DFT results

1. MnTl2SnPo4 [I-42m]: r2SCAN+rVV10 T_N 28 K, T_MFA 46 K, Curie–Weiss temperature -102 K, magnon bandwidth 6.7 meV, maximum spin wave speed c_max 4.3 km s⁻¹
2. orthorhombic La₆IrPd₅ [Immm]: r2SCAN meta-GGA 4d orbital population per Pd atom (occupied states) 9.2, Pd 4d-band center vs. E_F (occupied states) -3.26 eV
3. tetragonal Ca₂Pt₄Sn₃Sb [P4̄m2]: r2SCAN meta-GGA Fermi-level density of states g(E_F) in the presence of SOC 0.42 per eV per atom
4. LaPdGe [P-6m2]: r2SCAN meta-GGA unscreened free-electron (Drude) plasma energy 3.83 eV, minimum unscreened plasma energy over polarizations 3.67 eV, ħω of the lowest plasmon 12.65 eV, −Re(ε)/Im(ε) at a wavelength of 633 nm 0.05, α_s (opaque sample) 50 %, VLT (10 nm film) 37 %
5. orthorhombic Ca₃Fe₂B₄C₄AsP [Aea2]: r2SCAN meta-GGA enthalpy of formation -0.52 eV per atom
6. monoclinic C₁₂H₆MnN₂O₄ [C2/c]: r2SCAN+rVV10 cell volume per atom 11.6 A^3/atom
7. tetragonal ordered Cd₀.₅Zn₀.₅GeP₂ [I4̄]: r2SCAN + SOC intrinsic conductivity per unit relaxation time (σ/τ) at T = 900 K 0.0022 ×10¹⁸ per Ω m s
8. alpha-(UO₂)₂(C₂O₄)(OH)₂·2H₂O, p-type conduction: HSE06 + SOC S at carrier concentration 1e+18 cm⁻³ and T = 600 K 748 μV/K, S at carrier concentration 1e+19 cm⁻³ and T = 600 K 549 μV/K, S at carrier concentration 1e+20 cm⁻³ and T = 600 K 351 μV/K, S at carrier concentration 1e+21 cm⁻³ and T = 600 K 152 μV/K
9. orthorhombic Pb₃SnS₄ [Amm2], (001) in-plane biaxial strain of +1.6%: optB86b-vdW cell volume per atom 25.8 A^3/atom
10. triclinic C₁₂H₂₀N₁₂Na₂NiO₁₈ [P1̄]: r2SCAN+rVV10 electron effective mass parallel to the layers 32 mₑ, DOS effective mass m_d* of the conduction band 14 mₑ, conduction band effective density of states N_c at 300 K 1.4e+21 cm⁻³, energy separation between the two lowest conduction bands 1.07 eV, hole DOS mass m_dh 24 mₑ, effective density of states in the valence band at 300 K 2.9e+21 cm⁻³
11. orthorhombic Fe₃Pt₂ [Fdd2]: r2SCAN meta-GGA plasma frequency ω_p 4.59 eV, v_F,rms 5.01 ×10⁵ m/s, λ × ρ_0 16.7 ×10⁻¹⁶ Ω m², min. plasma freq. 4.25 eV, largest intraband plasma frequency 5.08 eV, ρλ product along the best axis 12.7 ×10⁻¹⁶ Ω m²
12. C12H21NO3S [P21]: r2SCAN+rVV10 energy above the ground-state hull 168 meV/atom, cohesive energy (E_coh) 4.39 eV per atom, density ρ 1.32 g cm⁻³
13. monoclinic YBi₃Cr₄O₁₂ [Pm]: r2SCAN+U and HSE06 high-frequency dielectric constant ε_∞ 5.94, ε_ion 39.2, RI 2.44, double refraction 0.023, R (below E_g) 0.175, optical polarizability 34.2 Å³ per formula unit
14. tetragonal Tl₂GeS [I4̄2d]: DFT-LDA (remark: doubtful: it includes the strain energy of another functional's geometry) enthalpy of formation 0.05 eV per atom
15. trigonal ordered WSSe₀.₅Te₀.₅ [P3m1], antimony dopant on a tellurium site (site 1 of 2), site fraction 1/8: optB88-vdW (remark: doubtful: it includes the strain energy of another functional's geometry) energy of substitution 0.71 eV
16. SrAg4As2 [R-3m]: r2SCAN meta-GGA Sr 4d projected DOS at the Fermi level (states/eV per Sr atom) 0.12, Ag 4d projected DOS at the Fermi level (states/eV per Ag atom) 0.015, As 4s projected DOS at the Fermi level (states/eV per As atom) 0.003, As 4p projected DOS at the Fermi level (states/eV per As atom) 0.12